mazorite (Ba3(PO4)2), potassium incorporated on the barium sublattice, site 6c at 0 0 0.21, in the growth that favours it most | r2SCAN with HSE06 band edges (remark: further charges may be stable) | E_f(q = 0, EF = E_VBM): 0.78 eV | E_f(q = -1, EF = E_VBM): 2.08 eV
Ca2ZnMoN4 (#31) | r²SCAN | conduction-band effective mass: 2.30 m0
Na3ClF2 (#164) | B1WC (remark: without LO-TO splitting) | highest-frequency Γ mode without LO–TO splitting: 323 1/cm
AgCu2O4 (#2) | r²SCAN | elastic stiffness constant C45: 11.4 GPa | elastic stiffness constant C46: -2.7 GPa | elastic stiffness constant C56: 2.1 GPa
Mn2B5 (P63/mmc), (20-21) surface, no spin | r²SCAN | specific surface energy: 3.3 J/m²
Sr2Au6InGa (#12) | r²SCAN | V/N: 24 Å³/atom
Ca2MgNpO6 (P21/c) | r²SCAN | magnitude of the Np spin magnetic moment with spin-orbit coupling: 0.94 Bohr magnetons | total spin moment (SOC included): 0.95 μB per formula unit
Ba3Ti2O6 (#139) | r2SCAN+U | total magnetic moment per atom: 0.1 μ_B/atom
BaGaGeH (P3m1) | r²SCAN | elastic stiffness constant C11: 122 GPa | elastic stiffness constant C12: 22.5 GPa | elastic stiffness constant C13: 24.1 GPa | elastic stiffness constant C33: 71.1 GPa | elastic stiffness constant C44: 41.4 GPa | elastic stiffness constant C14: -17.6 GPa
Cu3Au (111) bonded to Si-terminated La2SiO5 (010) | r2SCAN+rVV10 with HSE06 band edges | Schottky barrier Φn: 2.45 eV
SmTiO3Cl (C2/m) | r²SCAN (remark: 4f levels left out) | formation energy relative to the convex hull: 0.0 meV per atom | mass density: 5.02 g/cm3
BaGaSi (P63/mmc) | r²SCAN | lightness (L*): 70 | a* (CIELAB colour): -5 | CIE b*: 6 | CIE 1976 a,b chroma: 7